Na2CdSe2O6 [#166] by revTPSS -> volume of the conventional unit cell (hexagonal axes) 491.8 Å³, number of formula units Z 3
Li5GeN3 [#44] by r2SCAN meta-GGA -> cell volume V (18 atoms) 161.8 Å³, volume per atom 8.990 Å³
Ga3In2N4Sb [#8] by DFT-LDA -> unit cell volume (Z = 2) 304.2 Å³
Co4NiSi10 [#166] by DFT (PBE) -> unit-cell volume (hexagonal axes) 579.8 Å³, number of formula units Z 3
BSb [#194] by rev-vdW-DF2 -> cell volume (4 atoms) 92.84 Å³
Hg8S6TeSe [#6] by SevenNet-0 (machine-learned potential) -> volume of the unit cell 458.7 Å³, number of atoms in the cell 16
La8FePd2 [#12] by r2SCAN meta-GGA -> volume of the unit cell 721.2 Å³, number of atoms in the cell 22
Ge3C [#164] by GFN1-xTB (tight binding) -> unit-cell volume (8 atoms) 155.2 Å³